First-principles data

crystal & symmetry & theory & remark & result \\
\hline
GaP & P6̄m2, #187 & r2SCAN meta-GGA & - & unit-cell volume 34.75 Å³; number of formula units Z 1 \\
FeCo & R3̄m, #166 & HSE06 hybrid DFT & - & unit-cell volume (hexagonal axes) 70.77 Å³; number of atoms in the cell 6 \\
Bi₄S₃Te₃ & C2/m, #12 & PET-MAD-S 1.6+D3(BJ) (machine-learned potential) & - & unit-cell volume 623.3 Å³; number of formula units Z 2 \\
Y3Sc3P2As3Sb & Cm & HISS+SOC & - & unit-cell volume (24 atoms) 546.4 Å³ \\
LuYMg₈Rb₂Sb₈ & C2/m, #12 & PET-OMAD-S (machine-learned potential) & - & unit-cell volume 1155 Å³; number of atoms in the cell 40 \\
FeNi₂SbO₆ & R3, #146 & HSE06 hybrid DFT & - & unit-cell volume (hexagonal axes) 314.1 Å³; number of formula units Z 3 \\
ordered Ba₂IrAl₀.₂₅Ga₀.₇₅ & R3m, #160 & HSE06 hybrid DFT & - & unit-cell volume (hexagonal axes) 1809 Å³; number of atoms in the cell 48 \\
Ga₂Co₃ & P4/mmm, #123 & r2SCAN meta-GGA & doubtful & unit-cell volume 115.8 Å³; number of formula units Z 2 \\
ZnFeCo4S8 & F-43m & DFT (PBE) & - & unit-cell volume 873.5 Å³; number of formula units Z 4 \\
Sn₂GeSi₅ & Amm2, #38 & HSE06 hybrid DFT & - & unit-cell volume 380.0 Å³; number of formula units Z 2 \\
PbSn₂Si & P6̄m2, #187 & HSE12s & - & unit-cell volume (Z = 2) 257.2 Å³ \\
Zn₄MgO₅ & Cm, #8 & DFT (PBE) & - & unit-cell volume 246.9 Å³; number of formula units Z 2 \\
SrMg2Pt & R3m & SevenNet-l3i5 (machine-learned potential) & - & unit-cell volume (hexagonal axes) 318.6 Å³; number of atoms in the cell 12 \\
ordered BaHf₀.₁₂₅Ti₀.₈₇₅O₃ & I4mm, #107 & r2SCAN meta-GGA & - & unit-cell volume (80 atoms) 1051 Å³ \\
LaNi2In & R-3m & SevenNet-l3i5 (machine-learned potential) & - & unit-cell volume (hexagonal axes) 240.9 Å³; number of atoms in the cell 12 \\
columbite TiO₂ & - & PET-MAD-S 1.6+D3(BJ) (machine-learned potential) & - & unit-cell volume (12 atoms) 121.6 Å³ \\
Mo9O26 & P2/c & r2SCAN meta-GGA & - & unit-cell volume 1002 Å³; number of formula units Z 2 \\
La2GaAl2Sn & Amm2 & DFT (PBEsol) & - & unit-cell volume (12 atoms) 297.8 Å³ \\
orthorhombic SiS₂ & - & r2SCAN+rVV10 & - & unit-cell volume (Z = 4) 290.2 Å³ \\
ordered Sn₀.₂₅Si₀.₇₅ & Cm, #8 & SevenNet-0 (machine-learned potential) & - & unit-cell volume (24 atoms) 558.2 Å³ \\
NiCo₃Rh₈Mo₄ & Cm, #8 & DFT (PBEsol) & - & unit-cell volume (32 atoms) 417.4 Å³; volume per atom 13.04 Å³ \\
β-SnSe & Cmcm, #63 & r2SCAN meta-GGA & - & unit-cell volume 219.0 Å³; number of formula units Z 4 \\
Li₃Ge & Fm3̄m, #225 & MACE-MPA-0 (machine-learned potential) & - & unit-cell volume 241.7 Å³; number of atoms in the cell 16 \\
Nb₅TaAs₂P₄ & Imm2, #44 & DFT (PBEsol) & - & unit-cell volume 385.4 Å³; number of atoms in the cell 24 \\
Be₂MgN₂ & P3̄m1, #164 & r2SCAN+D3(BJ)-ATM & - & unit-cell volume (5 atoms) 37.50 Å³ \\
Ti₈RhGa₇O₂₈ & P1, #1 & r2SCAN meta-GGA & - & unit-cell volume 555.7 Å³; number of atoms in the cell 44 \\
Zn₉Th₂La & R3̄m, #166 & r2SCAN meta-GGA & - & unit-cell volume (hexagonal axes, 36 atoms) 685.8 Å³ \\
La₂SSe₂ & Cmcm, #63 & DFT (PBEsol) & - & unit-cell volume (20 atoms) 552.8 Å³ \\
YAlTe2 & Pm & r2SCAN meta-GGA & doubtful: this method may have relaxed the cell to another structure than the given one & unit-cell volume (4 atoms) 107.5 Å³; volume per atom 26.88 Å³ \\
GaAl5N6 & P31m & r2SCAN meta-GGA & - & unit-cell volume 126.8 Å³; number of formula units Z 1 \\
Cu₂Hg₃Ca₂ & C2/m, #12 & DFT (PBEsol) & - & unit-cell volume 290.7 Å³; number of formula units Z 2 \\
IrHf₆N₄ & Cmcm, #63 & r2SCAN meta-GGA & - & unit-cell volume (44 atoms) 605.4 Å³ \\